formula  symmetry  system  theory  average nearest-neighbor distance ⟨dNN⟩ [Å]  mean Cd-site bond distance (CN = 6) [Å]
CdPbSnSe3  P3m1  on the lattice of MgPbSnSe3  GGA-PBEsol  2.895  2.828